[r2SCAN] Y₃RuIn₂ (No. 65): resistivity times mean free path along worst axis = 30.9 ×10⁻¹⁶ Ω m²
[r2SCAN] Ga₂SnBi₂ (No. 139), (116) surface plane: adsorption energy of whole H2O in r2SCAN = -0.15 eV
[PBEsol] RbICl6 (C2/m), F substituting for Cl (site 1 of 2), 1 in 24: mean distance from the doped site to its nearest neighbour = 2.004 Å
[r²SCAN+U] ordered Hf₀.₅Ti₀.₅F₃ (No. 166), (011̄2) surface plane, top layer F, then HfTiF₄: surface energy = 0.40 J/m²
[r2SCAN] Sc4SeS4 (C2/m): net magnetic moment = 0.00 μB per atom
[r²SCAN+rVV10] C₂H₃O₇PU (No. 14): volume = 11.5 Å³ per atom
[r2SCAN] Sr₈Ru₃N₈ (No. 12): volume = 19.4 Å³ per atom
[optB88-vdW] Ca₃ZnO₄ (No. 65): volume = 12.9 Å³ per atom
[r²SCAN+rVV10] trigonal PtSe₂(0001) deposited on hexagonal LiNbO₂(0001) (remark: this method failed a lab check: work of separation): work of separation = 0.74 J/m²
[r2SCAN] La₂MgNi₃Ga₄ (No. 115): reflectance (450 nm) = 50 %, reflectance (550 nm) = 52 %, reflectance (633 nm) = 60 %, reflectance (650 nm) = 60 %
[r2SCAN] YHfSbO₆ (No. 163): volume = 13.2 Å³ per atom
[r2SCAN] Fe2Ni3Pt3 (Pmmm): field gradient Vzz (Fe) = 2.01 ×10²¹ V/m², field gradient's asymmetry (Fe) = 0.93
[LDA] CaI₂ (calcium iodide) (No. 189): formation energy = -1.90 eV per atom [experiment: CaI2 (CdI2 type, P-3m1): formation enthalpy -127.8 kcal/mol (298 K)]
[r²SCAN+rVV10 with HSE06 band edges] Im-3m Cs(111) on P63/mmc MoS2(0001) (remark: this method failed a lab check: a barrier's change between two metals on one substrate): electron barrier = 0.36 eV, hole barrier = 1.08 eV
[optB88-vdW] TiGa₇ (No. 225): density of states within about 0.2 eV of the Fermi level = 0.583 states/eV per atom
[r²SCAN+rVV10] melt-quenched amorphous Ge₁₅Sb₁₇Te₄₇S₂₁ (remark: a learned potential made the glass): density = 4.97 g/cm³
[r2SCAN] Hf₅Au₃ (No. 123) (remark: metallic, and in good metals electrons carry most of the heat): bulk over shear modulus = 3.20, longitudinal sound speed = 3.66 km/s, transverse sound speed = 1.72 km/s, mean sound speed = 1.94 km/s, Debye temperature = 212 K, minimum lattice thermal conductivity = 0.54 W/(m K)
[r²SCAN+rVV10 with HSE06 band edges] Ag2Al2Te3S (C2), Cr on Al's site: transition level above valence band (+1/0) = 0.41 eV, transition level below conduction band (+1/0) = 1.74 eV, transition level above valence band (0/-1) = 1.20 eV, transition level below conduction band (0/-1) = 0.95 eV, transition level above valence band (-1/-2) = 2.06 eV, transition level below conduction band (-1/-2) = 0.09 eV
[r²SCAN + spin-orbit coupling] KLiY₂Se₄ (No. 63): r2SCAN gap with the coupling = 1.76 eV
[r2SCAN] La₂CrNpS₆ (No. 14): energy above hull = 49 meV/atom, cohesive energy = 5.37 eV/atom, density = 5.38 g/cm³, formation energy with spin-orbit coupling = -2.011 eV/atom
[BEEF-vdW] ordered W₀.₅Mo₀.₅Si (No. 187): lowest optical phonon at the zone centre (negative if imaginary) = 167.8 cm⁻¹
[r²SCAN+rVV10] Li₂PaBr₆ (No. 162): site moments (Pa) = 0.97 μB
[HLE16] In₂Te₅ (diindium pentatelluride) (No. 87) (remark: doubtful): mean electron effective mass = 0.36 electron masses
[G0W0 from r²SCAN, with the vacuum from r²SCAN] Ca₃Hf₂O₇ (No. 36), (100) surface plane: surface ionisation energy by G0W0 at the most stable face = 6.31 eV, surface electron affinity by G0W0 at the most stable face = -0.71 eV
[PBE0-1/3] ordered Sc₀.₂₅Al₀.₇₅N (No. 160): computed band gap = 5.55 eV
[r²SCAN+U] brownmillerite dicalcium ferrite, 600 K: lattice thermal conductivity within one 100 nm grain (a) = 1.9 W/(m K), lattice thermal conductivity within one 100 nm grain (b) = 2.1 W/(m K), lattice thermal conductivity within one 100 nm grain (c) = 2.0 W/(m K)
[r2SCAN] Zr₂MoGa (No. 123): absorption of a small sphere in water (400 to 700 nm) = 8.6 μm²/μm³, absorption of a small sphere in water (700 to 1350 nm) = 5.1 μm²/μm³
[r2SCAN] Ni₂Pt₃Cu₃ (No. 71): states at the Fermi level per eV per atom of its element (Ni 3d) = 1.36, states at the Fermi level per eV per atom of its element (Pt 5d) = 0.53, states at the Fermi level per eV per atom of its element (Cu 3d) = 0.22
[r2SCAN] SrAu2Sn2 (P4/nmm): plasma frequency = 5.18 eV, rms Fermi velocity = 8.51 ×10⁵ m/s, resistivity times mean free path = 16.1 ×10⁻¹⁶ Ω m², lowest plasma frequency = 4.30 eV, highest plasma frequency = 5.57 eV, resistivity times mean free path along best axis = 13.7 ×10⁻¹⁶ Ω m²
[MACE-MPA-0 (machine-learned potential)] RbFeS₂ (No. 15): highest zone-centre vibration of the computed cell = 404.1 cm⁻¹
[HSE06+D3] SiH3Cl (Cmc21), at 4 GPa: lattice constant c = 7.723 Å, density = 1.751 g/cm³, mean distance to the nearest neighbour = 1.585 Å, mean distance from the Cl site to its 4 nearest neighbours = 2.425 Å
[r2SCAN] Hf₄NiIr₃ (No. 139): cohesive energy with spin-orbit coupling = 6.82 eV/atom